DFT results

PBEsol gives NbCo$_3$NiAg [R3m] (remark: another spin order may be lower) a net magnetic moment of 2.26 μB/formula unit. HSE06 predicts that Co$_2$InGe [Fm$\bar{3}$m] has a net magnetic moment of 1.96 μB/formula unit. PBEsol predicts that Co$_3$Pd [P$\bar{6}$m2] has a net magnetic moment of 5.30 μB/formula unit. r2SCAN gives KAg$_4$GaSe$_4$ [P$\bar{4}$2m] a net magnetic moment of 0.00 μB/formula unit. r2SCAN gives tetragonal Sr₃HfRuO₇ [I4mm, no. 107] a net magnetic moment of 2.10 μB/formula unit. r2SCAN predicts that Y$_2$Th$_2$O$_7$ [R$\bar{3}$m] has a net magnetic moment of 0.00 μB/formula unit. PBE0 predicts that Na2Sc(CO3)(PO4) [P21/m] has a net magnetic moment of 0.00 μB/formula unit. r2SCAN gives rhombohedral BaCeO$_3$ [R$\bar{3}$c] a net magnetic moment of 0.00 μB/formula unit. r2SCAN gives Ta$_2$Mn$_3$Si [P6$_3$/mmc] a net magnetic moment of 0.00 μB/formula unit. r2SCAN predicts that BiCuSn$_3$Se$_5$ [P3m1] has a net magnetic moment of 0.00 μB/formula unit. SCAN predicts that CrWO3 [R-3c] (remark: another spin order may be lower) has a net magnetic moment of 4.62 μB/formula unit. PBEsol predicts that CoAgCu [C2/m] (remark: another spin order may be lower) has a net magnetic moment of 1.58 μB/formula unit. HSE06 gives InGa$_5$N$_6$ [Pmn2$_1$] a net magnetic moment of 0.00 μB/formula unit. r²SCAN+rVV10 predicts that CuAu2AsSe4 [I-4] has a net magnetic moment of 0.00 μB/formula unit. PBEsol gives Ta5VPt2 [P-4m2] a net magnetic moment of 0.52 μB/formula unit. LDA predicts that GdSF [P4/nmm] (remark: other calculations of this phase find no net moment) has a net magnetic moment of 7.00 μB/formula unit. HSE06 gives Hg$_2$SiS$_4$ [I$\bar{4}$2m] a net magnetic moment of 0.00 μB/formula unit. r²SCAN+U gives Sr$_4$Mn$_4$O$_{11}$ [Amm2] a net magnetic moment of 0.00 μB/formula unit. r2SCAN gives Ba$_2$PbTiO$_6$ [P4mm] a net magnetic moment of 0.00 μB/formula unit. r2SCAN predicts that ScRh6P4 [P-6] has a net magnetic moment of 0.00 μB/formula unit. r2SCAN gives Ti3SnO [Pm-3m] a net magnetic moment of 3.4 μB/formula unit. r2SCAN predicts that tetragonal FeTe (remark: in its own antiferromagnetic order) has a net magnetic moment of 0.00 μB/formula unit. r2SCAN gives MgMn$_2$Rh$_3$ [P4/mmm] a net magnetic moment of 0.00 μB/formula unit. TM predicts that Rh$_3$Ni$_5$ [Cmmm] has a net magnetic moment of 5.80 μB/formula unit. PBE+U predicts that Gd$_2$Zr$_3$Ir$_3$ [P6$_3$/mcm] (remark: another spin order may be lower) has a net magnetic moment of 14.66 μB/formula unit. HSE06 gives SrCaGa$_4$O$_8$ [P2$_1$/c] a net magnetic moment of 0.00 μB/formula unit. PBEsol predicts that Rb2NbMnF6 [Fm-3m] (remark: doubtful: a reported test of magnetic order or of stability may not show what is said of it; another spin order may be lower) has a net magnetic moment of 2.0 μB/formula unit. rev-vdW-DF2+SOC gives BaSrIrNiO$_6$ [F$\bar{4}$3m] (remark: another spin order may be lower) a net magnetic moment of 4.41 μB/formula unit. r2SCAN gives Mn$_6$GeSi [P4/mmm] a net magnetic moment of 2.2 μB/formula unit. r2SCAN gives FeGa$_2$Se$_4$ [I$\bar{4}$2m] a net magnetic moment of 0.00 μB/formula unit. B3LYP predicts that rock-salt RbF has a net magnetic moment of 0.00 μB/formula unit. r²SCAN+U gives NiRhTeO$_6$ [P4$_2$nm] (remark: the magnetic order is undecided) a net magnetic moment of 3.00 μB/formula unit.